First-principles data

Rh4 Ru3 Sc8 in Pm-3m / r2SCAN meta-GGA / unit cell volume: 260.6 Å³ / number of formula units Z: 1 / volume per atom: 17.37 Å³
Pt1 Ru2 in I4/mmm / optB86b-vdW / unit-cell volume (6 atoms): 85.05 Å³
CoAuCuSn3 in P-3m1 / r²SCAN+rVV10 / volume of the unit cell (Z = 2): 226.2 Å³ / volume per atom: 18.85 Å³
Cd1 H4 K2 in Pnma / r2SCAN meta-GGA / unit cell volume: 508.8 Å³ / number of formula units Z: 4 / volume per atom: 18.17 Å³
Al2 Cu3 Rh1 Ti2 in P3m1 / HSE06 hybrid DFT / volume of the conventional unit cell (Z = 1): 114.9 Å³ / volume per atom: 14.36 Å³
YB2 in I4/mmm / PET-OMAD-S (machine-learned potential) / unit cell volume: 90.21 Å³ / number of atoms in the cell: 6 / volume per atom: 15.03 Å³
Mg2 S1 Se1 in R-3m / DFT (PBEsol) / volume of the unit cell (hexagonal axes): 225.5 Å³ / number of formula units Z: 3
Mg2HgZnTe4 in P3m1 / PET-OMat-S (machine-learned potential) / unit cell volume (8 atoms): 270.6 Å³
Pb3HfZrTiO9 in P3m1 / PBE+U / unit cell volume: 212.6 Å³ / number of formula units Z: 1 / volume per atom: 14.18 Å³
La1 Na1 O12 Si2 Te2 in P312 / r²SCAN+rVV10 / conventional cell volume (Z = 1): 216.2 Å³
KRbCdZn2Se4 in Cm / r2SCAN meta-GGA / unit cell volume (18 atoms): 482.4 Å³ / volume per atom: 26.80 Å³
Ge1 La1 Pt1 Si2 in I4mm / r2SCAN meta-GGA / conventional cell volume: 190.7 Å³ / number of atoms in the cell: 10
Al1 As1 In3 N3 in Cm / Hartree-Fock / cell volume V (Z = 2): 267.6 Å³
ordered Ga0.5Al0.5P in P3m1 / PET-OMAD-S (machine-learned potential) / unit cell volume: 81.21 Å³ / number of atoms in the cell: 4
N2 Nb4 S1 Si1 in P-6m2 / r²SCAN+rVV10 / conventional cell volume: 108.1 Å³ / number of atoms in the cell: 8
C1 Li2 N2 Re2 in P6_3/mmc / r2SCAN meta-GGA / volume of the conventional unit cell: 153.4 Å³ / number of atoms in the cell: 14